1. LuCuO2 (P63/mmc): r²SCAN density 7.76 g/cm³, cohesive energy 6.05 eV/atom
2. Al4 Ca1 Tb1 (F-43m): r²SCAN density 4.14 g/cm³, energy above competing phases 14 meV/atom, states at Fermi level 0.52 per eV per atom
3. Cr1 Mn3 Sb4 (P2/m): r²SCAN density 6.72 g/cm³, energy above competing phases 3 meV/atom, cohesive energy 3.13 eV/atom, states at Fermi level 0.38 per eV per atom
4. CoSbS (Pbca): r²SCAN density 7.01 g/cm³, energy above competing phases -7 meV/atom, cohesive energy 3.78 eV/atom [measured: density = 7.1 g/cm³ (paracostibite, X-ray density from cell)]
5. Cu1 F4 Rb1 (I4/mcm): r²SCAN density 4.33 g/cm³, cohesive energy 3.56 eV/atom
6. Au1 Hg1 Np1 (P63/mmc): r²SCAN density 15.29 g/cm³, energy above competing phases -39 meV/atom, cohesive energy 3.25 eV/atom, states at Fermi level 0.50 per eV per atom
7. KN3 (potassium azide) (P4/mmm): GGA-PBEsol density 1.97 g/cm³ [measured: KN3 (I4/mcm): density = 2.04 g/cm³ (293 K)]
8. CaFeMo2O8 (P2/c): r²SCAN+U density 4.87 g/cm³
9. Ba1 H1 N1 Sr1 (P3m1): r²SCAN+rVV10 density 4.69 g/cm³, energy above competing phases 13 meV/atom, cohesive energy 3.59 eV/atom
10. C1 Cl3 La4 N1 Te1 (R3m): r²SCAN+D4 density 4.97 g/cm³, energy above competing phases 334 meV/atom
11. Li1 Na9 O6 Rb2 (P-4m2): r²SCAN density 3.01 g/cm³, energy above competing phases 35 meV/atom, cohesive energy 2.98 eV/atom
12. Gd2MnAu2 (Immm): r²SCAN density 10.95 g/cm³, energy above competing phases 91 meV/atom, cohesive energy 4.24 eV/atom, states at Fermi level 0.75 per eV per atom